{"compound": "Sn2Ti2Sc2N", "space_group": "I4/mmm, #139", "method": "DFT-r2SCAN", "electrons per atom (filled shells, Sc 3d)": 1.8, "band centre from the Fermi level (filled shells, Sc 3d) [eV]": -2.12, "electrons per atom (filled shells, Ti 3d)": 2.8, "band centre from the Fermi level (filled shells, Ti 3d) [eV]": -2.17, "electrons per atom (filled shells, Sn 5s)": 1.4, "band centre from the Fermi level (filled shells, Sn 5s) [eV]": -8.04}
{"compound": "Ba2ZnAs2", "space_group": "Ibam", "method": "r2SCAN+rVV10", "electrons per atom (filled shells, As 4p)": 4.9, "band centre from the valence band top (filled shells, As 4p) [eV]": -1.57}
{"compound": "BiGaBa2Sb", "space_group": "Pmmn, #59", "method": "r2SCAN+rVV10", "electrons per atom (filled shells, Ba 5p)": 6.0, "band centre from the Fermi level (filled shells, Ba 5p) [eV]": -14.12, "electrons per atom (filled shells, Ga 4s)": 1.4, "band centre from the Fermi level (filled shells, Ga 4s) [eV]": -6.41, "electrons per atom (filled shells, Ga 4p)": 2.2, "electrons per atom (filled shells, Bi 6s)": 1.7}
{"compound": "Y2CuGa3", "space_group": "P3m1", "method": "DFT-r2SCAN", "electrons per atom (filled shells, Y 4d)": 2.1, "band centre from the Fermi level (filled shells, Y 4d) [eV]": -2.47, "electrons per atom (filled shells, Cu 3d)": 9.7, "band centre from the Fermi level (filled shells, Cu 3d) [eV]": -3.25, "electrons per atom (filled shells, Ga 4s)": 1.1, "band centre from the Fermi level (filled shells, Ga 4s) [eV]": -6.88}
{"compound": "LuOsH5", "space_group": "Cmcm", "method": "DFT-r2SCAN", "electrons per atom (filled shells, Lu 5d)": 1.9, "band centre from the valence band top (filled shells, Lu 5d) [eV]": -3.87, "electrons per atom (filled shells, Lu 4f)": 14, "band centre from the valence band top (filled shells, Lu 4f) [eV]": -4.51, "electrons per atom (filled shells, Os 5d)": 7.2, "band centre from the valence band top (filled shells, Os 5d) [eV]": -2.38}
{"compound": "MnMgGe2O6", "space_group": "P2_1/c, #14", "method": "r2SCAN+U", "electrons per atom (filled shells, O 2p)": 5.1, "band centre from the valence band top (filled shells, O 2p) [eV]": -4.15}
{"compound": "Ta3Mn4Al", "space_group": "P4/mmm", "method": "DFT-r2SCAN", "electrons per atom (filled shells, Ta 5d)": 4.0, "band centre from the Fermi level (filled shells, Ta 5d) [eV]": -2.82, "electrons per atom (filled shells, Mn 3d)": 5.8, "band centre from the Fermi level (filled shells, Mn 3d) [eV]": -2.41, "electrons per atom (filled shells, Al 3p)": 2.6, "band centre from the Fermi level (filled shells, Al 3p) [eV]": -3.57}
{"compound": "ScPd4Au5", "space_group": "P-1", "method": "DFT-r2SCAN", "electrons per atom (filled shells, Sc 3d)": 1.7, "band centre from the Fermi level (filled shells, Sc 3d) [eV]": -3.11, "electrons per atom (filled shells, Pd 4d)": 9.4, "band centre from the Fermi level (filled shells, Pd 4d) [eV]": -2.48, "electrons per atom (filled shells, Au 5d)": 9.7, "band centre from the Fermi level (filled shells, Au 5d) [eV]": -4.40}
{"compound": "Al10Fe2Yb", "space_group": "Cmcm, #63", "method": "DFT-r2SCAN", "electrons per atom (filled shells, Al 3p)": 2.2, "band centre from the Fermi level (filled shells, Al 3p) [eV]": -4.02}
{"compound": "CaAg2MgF6", "space_group": "P21/c", "method": "DFT-r2SCAN", "electrons per atom (filled shells, Ag 4d)": 10, "band centre from the valence band top (filled shells, Ag 4d) [eV]": -0.55, "electrons per atom (filled shells, F 2p)": 5.8, "band centre from the valence band top (filled shells, F 2p) [eV]": -3.39}
{"compound": "In3Te2Se2", "space_group": "C2/m, #12", "method": "r2SCAN+rVV10", "electrons per atom (filled shells, In 5s)": 1.2, "band centre from the Fermi level (filled shells, In 5s) [eV]": -5.62, "electrons per atom (filled shells, In 5p)": 1.6, "electrons per atom (filled shells, Te 5s)": 1.7, "band centre from the Fermi level (filled shells, Te 5s) [eV]": -11.15, "electrons per atom (filled shells, Te 5p)": 4.3}
{"compound": "In2Rh6C", "space_group": "Fm-3m, #225", "method": "DFT-r2SCAN", "electrons per atom (filled shells, Rh 4d)": 8.1, "band centre from the Fermi level (filled shells, Rh 4d) [eV]": -2.55, "electrons per atom (filled shells, In 5s)": 1.1, "band centre from the Fermi level (filled shells, In 5s) [eV]": -6.50, "electrons per atom (filled shells, In 5p)": 2.0, "band centre from the Fermi level (filled shells, In 5p) [eV]": -3.67}
{"compound": "Bi4In3Mg2", "space_group": "C2/m, #12", "method": "r2SCAN+rVV10", "electrons per atom (filled shells, In 5s)": 1.5, "band centre from the Fermi level (filled shells, In 5s) [eV]": -4.43, "electrons per atom (filled shells, In 5p)": 1.6, "electrons per atom (filled shells, Bi 6s)": 1.8, "band centre from the Fermi level (filled shells, Bi 6s) [eV]": -10.75, "electrons per atom (filled shells, Bi 6p)": 3.5}
{"compound": "PuAlF6", "space_group": "Fm-3m, #225", "method": "r2SCAN+U", "electrons per atom (filled shells, F 2p)": 5.6, "band centre from the valence band top (filled shells, F 2p) [eV]": -5.40}
{"compound": "InRh4MgSc2", "space_group": "R-3m, #166", "method": "DFT-r2SCAN", "electrons per atom (filled shells, Sc 3d)": 1.8, "band centre from the Fermi level (filled shells, Sc 3d) [eV]": -2.39, "electrons per atom (filled shells, Rh 4d)": 8.5, "band centre from the Fermi level (filled shells, Rh 4d) [eV]": -2.24, "electrons per atom (filled shells, In 5s)": 1.2, "band centre from the Fermi level (filled shells, In 5s) [eV]": -6.29}
{"compound": "HfAcCsS4", "space_group": "P2_1/m, #11", "method": "r2SCAN+rVV10", "electrons per atom (filled shells, S 3p)": 4.7, "band centre from the valence band top (filled shells, S 3p) [eV]": -1.36}
{"compound": "SnAu2As", "space_group": "R-3m, #166", "method": "DFT-r2SCAN", "electrons per atom (filled shells, Au 5d)": 9.6, "band centre from the Fermi level (filled shells, Au 5d) [eV]": -4.75, "electrons per atom (filled shells, Sn 5s)": 1.7, "band centre from the Fermi level (filled shells, Sn 5s) [eV]": -7.00, "electrons per atom (filled shells, Sn 5p)": 2.4, "band centre from the Fermi level (filled shells, Sn 5p) [eV]": -3.53}
{"compound": "NbSbO4", "space_group": "Cm, #8", "method": "DFT-r2SCAN", "electrons per atom (filled shells, O 2p)": 4.9, "band centre from the valence band top (filled shells, O 2p) [eV]": -3.12}
{"compound": "CaRbCsBr4", "space_group": "I4mm, #107", "method": "r2SCAN+rVV10", "electrons per atom (filled shells, Cs 5p)": 6.0, "band centre from the valence band top (filled shells, Cs 5p) [eV]": -6.50, "electrons per atom (filled shells, Rb 4p)": 6.0, "band centre from the valence band top (filled shells, Rb 4p) [eV]": -9.29, "electrons per atom (filled shells, Br 4p)": 5.8, "band centre from the valence band top (filled shells, Br 4p) [eV]": -0.93}
{"compound": "PtCaAs", "space_group": "I4_1md, #109", "method": "DFT-r2SCAN", "electrons per atom (filled shells, Pt 5d)": 9.2, "band centre from the Fermi level (filled shells, Pt 5d) [eV]": -3.44, "electrons per atom (filled shells, As 4s)": 1.7, "band centre from the Fermi level (filled shells, As 4s) [eV]": -11.59, "electrons per atom (filled shells, As 4p)": 4.1, "band centre from the Fermi level (filled shells, As 4p) [eV]": -3.54}
{"compound": "Ti3CrGaSe8", "space_group": "R3m, #160", "method": "DFT-r2SCAN", "electrons per atom (filled shells, Ga 4s)": 1.1, "band centre from the valence band top (filled shells, Ga 4s) [eV]": -7.87, "electrons per atom (filled shells, Ga 4p)": 1.7, "electrons per atom (filled shells, Cr 3d)": 4.7, "band centre from the valence band top (filled shells, Cr 3d) [eV]": -2.66, "electrons per atom (filled shells, Ti 3d)": 2.7}
{"compound": "SrFe2O4", "space_group": "P21/c", "method": "r2SCAN+U", "electrons per atom (filled shells, Fe 3d)": 5.7, "band centre from the valence band top (filled shells, Fe 3d) [eV]": -4.66, "electrons per atom (filled shells, O 2p)": 5.2, "band centre from the valence band top (filled shells, O 2p) [eV]": -2.14}
{"compound": "TiCoBi2O6", "space_group": "R3, #146", "method": "r2SCAN+U", "electrons per atom (filled shells, Bi 6s)": 1.8, "band centre from the valence band top (filled shells, Bi 6s) [eV]": -8.63, "electrons per atom (filled shells, Bi 6p)": 1.3, "band centre from the valence band top (filled shells, Bi 6p) [eV]": -4.14, "electrons per atom (filled shells, Co 3d)": 7.2, "band centre from the valence band top (filled shells, Co 3d) [eV]": -2.64}
{"compound": "Sc2AsS", "space_group": "R-3m", "method": "DFT-r2SCAN", "electrons per atom (filled shells, Sc 3d)": 1.9, "band centre from the Fermi level (filled shells, Sc 3d) [eV]": -3.45, "electrons per atom (filled shells, As 4s)": 1.6, "band centre from the Fermi level (filled shells, As 4s) [eV]": -11.64, "electrons per atom (filled shells, As 4p)": 4.1, "band centre from the Fermi level (filled shells, As 4p) [eV]": -3.45}